## AlZn$_{5}$Sc$_{2}$ (No. 38)
r2SCAN results
cell volume (Z = 2): 260.5 Å³
volume per atom: 16.28 Å³